r²SCAN gives ThRhAs [P63mc] a unit cell volume of 125.3 Å³ and a number of atoms in the cell of 6.